When Ni2CuB2 (No. 127) is calculated with r²SCAN, the DOS(EF) is 0.31 per eV per atom.